Calculated properties

## crystalline V₃Nb on a-Al₂O₃
r²SCAN with HSE06 band edges results
remark: a learned potential made the glass; doubtful
φ_Bp: 4.444 eV

## V on a-SiO₂
r²SCAN with HSE06 band edges results
remark: a learned potential made the glass; doubtful
φ_Bp: 5.305 eV

## a-Sc₀.₈Zr₀.₂O₁.₆/4H-SiC heterojunction
r²SCAN with hybrid band edges results
remark: a learned potential made the glass
valence band offset (VBO, barrier for holes): 2.183 eV

## crystalline TaWC₂ on a-HfO₂
r²SCAN with HSE06 band edges results
remark: a learned potential made the glass; doubtful
φ_Bp: 3.887 eV

## a-Al₀.₈Ba₀.₂O₁.₄/4H-SiC heterojunction
r²SCAN with hybrid band edges results
remark: a learned potential made the glass
valence band offset (VBO, barrier for holes): 2.953 eV

## amorphous Ta0.8La0.2O2.3 on 4H-SiC
r²SCAN with hybrid band edges results
remark: a learned potential made the glass
valence band offset (VBO, barrier for holes): 2.09 eV

## crystalline AuCu on a-ZrO₂
r²SCAN with HSE06 band edges results
remark: a learned potential made the glass; doubtful
φ_Bp: 3.323 eV

## a-Y₀.₉Si₀.₁O₁.₃₃N₀.₁₅/GaN heterojunction
r²SCAN with hybrid band edges results
remark: a learned potential made the glass
valence band offset (VBO, barrier for holes): 0.034 eV

## La₃Pt on a-Al₂O₃
r²SCAN with HSE06 band edges results
remark: a learned potential made the glass; doubtful
φ_Bp: 4.957 eV

## crystalline HfNb on amorphous ZrO2
r²SCAN with HSE06 band edges results
remark: a learned potential made the glass; doubtful
φ_Bp: 4.269 eV

## crystalline NbVN₂ on a-HfO₂, with 2 interfacial O atoms per nm²
r²SCAN with HSE06 band edges results
remark: a learned potential made the glass; doubtful
φ_Bp: 3.58 eV

## Ru₃Pt on a-ZrO₂
r²SCAN with HSE06 band edges results
remark: a learned potential made the glass; doubtful
φ_Bp: 3.266 eV

## a-Ti₀.₉Dy₀.₁O₁.₉₅/GaN heterojunction
r²SCAN with hybrid band edges results
remark: a learned potential made the glass; 4f levels left out
valence band offset (VBO, barrier for holes): 0.794 eV

## crystalline Ti₃Tl on a-ZrO₂
r²SCAN with HSE06 band edges results
remark: a learned potential made the glass; doubtful
φ_Bp: 4.293 eV

## Nb₃Zr on a-HfSiO₄
r²SCAN with HSE06 band edges results
remark: a learned potential made the glass; doubtful
φ_Bp: 4.816 eV

## a-Ga₀.₇Ba₀.₃O₁.₃₅/GaN heterojunction
r²SCAN with hybrid band edges results
remark: a learned potential made the glass
valence band offset (VBO, barrier for holes): 0.969 eV

## a-Ge₀.₆Ba₀.₄O₁.₆/4H-SiC heterojunction
r²SCAN with hybrid band edges results
remark: a learned potential made the glass
valence band offset (VBO, barrier for holes): 2.583 eV

## Ru₃Co on a-ZrO₂
r²SCAN with HSE06 band edges results
remark: a learned potential made the glass; doubtful
φ_Bp: 3.43 eV

## largely disordered MgPt on amorphous HfO2
r²SCAN with HSE06 band edges results
remark: a learned potential made the glass; doubtful
φ_Bp: 4.009 eV

## TaTi on a-HfSiO₄
r²SCAN with HSE06 band edges results
remark: a learned potential made the glass; doubtful
φ_Bp: 4.798 eV

## crystalline IrNb on amorphous HfO2 with 7 O/nm² between them
r²SCAN with HSE06 band edges results
remark: a learned potential made the glass; doubtful
φ_Bp: 3.318 eV

## Al₃Pt on a-HfO₂
r²SCAN with HSE06 band edges results
remark: a learned potential made the glass; doubtful
φ_Bp: 4.40 eV

## crystalline Ta3TiN4 on amorphous Al2O3
r²SCAN with HSE06 band edges results
remark: a learned potential made the glass; doubtful
φ_Bp: 2.926 eV

## largely disordered SrTa on a-HfO₂, with 2 interfacial O atoms per nm²
r²SCAN with HSE06 band edges results
remark: a learned potential made the glass; doubtful
φ_Bp: 4.579 eV